DFT results

Q: What does DFT (r2SCAN) give for monoclinic ordered Sn0.5GeSi1.5N4 (Pm)?
A: The static dielectric constant κ is 10.

Task: estimate the DFT (r2SCAN) result for Th2SnO2 (I4/mmm).
Answer: volumetric mass density 9.82 g/cm3, energy above the convex hull of competing phases 14 meV/atom, cohesive energy (E_coh) 6.93 eV per atom and density of states at the Fermi level 0.13 per eV per atom

Task: estimate the DFT-LDA result for triclinic Br5IrS (P-1).
Answer: cell volume per atom 26 Å³/atom

Task: estimate the PBE+D3(BJ) result for B1 ClNa (under 6 GPa).
Answer: hole effective mass (harmonic mean over directions) 1.112 m₀

Q: What does r²SCAN+rVV10 give for monoclinic B2Ba2BeO6 (C2) (NSP calculation)?
A: The volumetric mass density is 4.22 g/cm3 and the cohesive energy (E_coh) is 6.45 eV per atom.

Q: What does DFT (PBEsol) give for cubic ordered Cd0.25Hg0.75S (P-43m)?
A: The bulk elastic modulus is 61 GPa.

Task: estimate the DFT (r2SCAN) result for SrHg2 (Imma).
Answer: volumetric mass density 9.51 g/cm3, energy above the convex hull of competing phases -56 meV/atom and density of states at the Fermi level 0.62 per eV per atom

Q: What does DFT (PBEsol) give for cubic Mg8PbSi3 (Pm-3m)?
A: The cell volume per atom is 22 Å³/atom.